Computed values

- chromium monoboride [Cmcm, no. 63]: PET-OMat-S (machine-learned potential) unit cell volume 66.66 Å³, number of atoms in the cell 8
- Al$_{6}$PSb$_{5}$ [Pm, no. 6]: DFT (r2SCAN) volume of the conventional unit cell 334.3 Å³, number of formula units Z 1
- dysprosium iridium boride DyIr3B2 [P6/mmm, #191]: DFT (r2SCAN) unit cell volume 79.92 Å³, number of atoms in the cell 6
- AuNiCa [Imma, no. 74]: DFT (r2SCAN) unit-cell volume (12 atoms) 215.2 Å³, volume per atom 17.93 Å³
- antiperovskite SnCa$_{3}$O [Pm$\bar{3}$m, no. 221]: PBEsol+D3(BJ) unit cell volume 104.2 Å³, number of atoms in the cell 5
- InCuCdMgSe$_{4}$ [Cm, no. 8]: MACE-MPA-0 (machine-learned potential) unit cell volume (Z = 2) 431.7 Å³
- SnLa$_{2}$Ge [Pm, no. 6]: DFT-PBEsol cell volume V 114.1 Å³, number of formula units Z 1
- chalcopyrite LiGaTe2 [I-42d]: DFT (LDA) unit-cell volume 451.9 Å³, number of atoms in the cell 16
- Ru$_{3}$WV$_{4}$ [Im$\bar{3}$m, no. 229]: r2SCAN+rVV10 unit cell volume (Z = 2) 216.3 Å³
- HfTiZr2Si4O16 [C2]: DFT-PBE unit cell volume 471.0 Å³, number of atoms in the cell 48, volume per atom 9.812 Å³
- Ca$_{3}$Sb$_{2}$Te$_{2}$S$_{4}$ [R$\bar{3}$m, no. 166]: r2SCAN+rVV10 unit-cell volume (hexagonal axes, Z = 3) 866.2 Å³
- In$_{2}$AuPt$_{11}$Sc$_{2}$ [I4/mmm, no. 139]: vdW-DF2 conventional cell volume (32 atoms) 582.6 Å³
- TaNbIr6 [P-6m2]: DFT-PBEsol unit cell volume (8 atoms) 116.9 Å³
- NiB$_{2}$ [Pmmn, no. 59]: DFT (LDA) unit cell volume (6 atoms) 45.73 Å³
- MnNb$_{2}$ [I4/mmm, no. 139]: PET-OMat-S (machine-learned potential) volume of the conventional unit cell 95.31 Å³, number of formula units Z 2
- CuNi$_{3}$Sr$_{2}$Ge$_{2}$ [P3m1, no. 156]: DFT (r2SCAN) cell volume V 154.6 Å³, number of atoms in the cell 8
- face-centered cubic palladium: rSCAN unit cell volume (4 atoms) 59.67 Å³
- CdZn$_{2}$Co$_{6}$Si$_{3}$ [Cmmm, no. 65]: TM unit cell volume 272.1 Å³, number of atoms in the cell 24, volume per atom 11.34 Å³
- Al$_{2}$InAs$_{2}$P [Cm, no. 8]: DFT-PBEsol conventional cell volume (Z = 2) 283.8 Å³
- CdHfN2 [R-3m]: DFT (r2SCAN) cell volume (hexagonal axes) 152.0 Å³, number of atoms in the cell 12
- ZrAuCu [I4mm]: DFT-PBEsol cell volume V 100.0 Å³, number of formula units Z 2
- Mg2SCl2 [P-3m1]: DFT (LDA) unit cell volume 96.54 Å³, number of formula units Z 1, volume per atom 19.31 Å³
- SnHfSSe$_{3}$ [Pm, no. 6]: r2SCAN+D3(BJ) cell volume V (Z = 1) 152.1 Å³
- NbN [Fm-3m]: RPBE unit cell volume 89.51 Å³, number of formula units Z 4
- NbBiPb$_{2}$O$_{6}$ [P4/mmm, no. 123]: DFT-PBEsol unit-cell volume (Z = 1) 149.8 Å³
- Cd$_{3}$PrP$_{3}$ [P6$_{3}$/mmc, no. 194]: r2SCAN+rVV10 volume of the conventional unit cell 333.1 Å³, number of formula units Z 2
- VTi$_{2}$SiP$_{5}$ [C2/m, no. 12]: r2SCAN+rVV10 unit-cell volume 537.8 Å³, number of formula units Z 4, volume per atom 14.94 Å³
- InPt$_{2}$MgSr [I$\bar{4}$m2, no. 119]: DFT (r2SCAN) volume of the conventional unit cell (Z = 2) 222.7 Å³
- AuK$_{3}$S$_{2}$ [R32, no. 155]: DFT-PBEsol unit cell volume (hexagonal axes) 701.6 Å³, number of atoms in the cell 18
- MgSrBa$_{2}$ [P4/mmm, no. 123]: DFT (r2SCAN) volume of the conventional unit cell (4 atoms) 209.3 Å³, volume per atom 52.32 Å³
- Tl$_{4}$PtRbSe$_{2}$ [P4/mmm, no. 123]: r2SCAN+rVV10 unit-cell volume (Z = 1) 238.7 Å³
- Ni$_{3}$Ca$_{2}$Ge$_{2}$ [Pmma, no. 51]: DFT-PBE unit cell volume 253.7 Å³, number of formula units Z 2